DFT results

Q: What does PET-MAD-S 1.6 (machine-learned potential) give for ZnSnCaSb2 (Cmc21) (remark: doubtful: it relaxed to a cell whose proportions differ from the given one's by over 8%)?
A: The cell volume per atom is 28.0 Å³/atom.

Task: estimate the DFT-r2SCAN result for SnGa2ZnP4 (I-4).
Answer: calculated minimum direct energy gap 1.45 eV